Calculated properties

Q: What does hybrid DFT (HSE06) give for B4 MgSe?
A: The lattice thermal conductivity along the a axis at 300 K from the Boltzmann transport equation with HSE06 is 22.23 W/(m·K), the b-axis lattice thermal conductivity at 300 K (HSE06, phonon BTE) is 22.23 W/(m·K), the c-axis κl at T = 300 K obtained by solving the BTE at the HSE06 level is 26.36 W/(m·K), the κ-weighted median phonon MFP (HSE06, BTE, 300 K) is 85.3 nm, the orientation-averaged phonon thermal conductivity at 300 K excluding phonon-isotope scattering (BTE with the HSE06 hybrid functional) is 25.82 W/(m·K) and the four-phonon scattering fraction for heat-carrying phonons at 300 K (BTE, HSE06) is 18.0 %.